Formula; Symmetry; Method; Remark; κ_lat anisotropy ratio (max/min) at 300 K from BTE calculations using r2SCAN with a Hubbard U correction; r2SCAN+U BTE phonon thermal conductivity κ_ph in the direction of poorest heat conduction at 300 K [W m-1 K-1]; Mean phonon thermal conductivity κ_ph at 300 K calculated using r2SCAN with a Hubbard U correction [W m-1 K-1]
tetragonal V4CaO9; P4/n, no. 85; Boltzmann equation in r²SCAN+U; without scattering by spins; 2.36; 4.39; 8.37
monoclinic Ni2Ge3O8; C2/m, no. 12; Boltzmann equation in r²SCAN+U; without scattering by spins; 1.69; 13.66; 18.6
trigonal NiLi2O2; P-3m1, no. 164; Boltzmann equation in r²SCAN+U; without scattering by spins; 1.48; 9.46; 12.46
Li5NiMn2O8; C2/m; Boltzmann equation in r²SCAN+U; without scattering by spins; 1.68; 3.34; 4.56